orthorhombic lithium magnesium nitride by r2SCAN+rVV10 → density 2.44 g/cm³, energy above competing phases -63 meV/atom, cohesive energy 3.55 eV/atom [experimental value: LiMgN (antifluorite type): density = 2.41 g/cm³]
Ca2Mg2TaNbN6 (P1), 2 + 2 superlattice by HSE06 → mean distance from Ta to its 5 nearest neighbours 2.048 Å
Y$_3$VC$_2$N$_2$ (P6$_3$/mmc) by r2SCAN → bulk modulus 176 GPa
MgZn$_4$O$_5$ (P3m1), F substitutional on O, 1b position, fractional coordinates 1/3, 2/3, 0.22 by r2SCAN with HSE06 band edges → transition level above valence band (+1/0) 2.67 eV, transition level below conduction band (+1/0) 0.05 eV
Cs$_3$TeH (Pm$\bar{3}$m) by LDA → volume 36 Å³/atom
a-In–As–Te (8 at.% In, 16 at.% As and 76 at.% Te) by r2SCAN+rVV10 (remark: a learned potential made the glass) → harmonic heat capacity (100 K) 0.174 J/(g K), harmonic heat capacity (150 K) 0.193 J/(g K), harmonic heat capacity (200 K) 0.200 J/(g K), harmonic heat capacity (250 K) 0.204 J/(g K), harmonic heat capacity (300 K) 0.206 J/(g K), harmonic heat capacity (400 K) 0.208 J/(g K)
La$_4$Mn$_2$As$_5$ (P$\bar{3}$m1) by r2SCAN+rVV10 → formation energy -1.5 eV/atom
Ca$_2$AlGeAs (P2$_1$/m) by r2SCAN → hole mass (along b) 0.11 m_e, hole mass (normal to the ab plane) 0.78 m_e, hole mass (along a) 2.4 m_e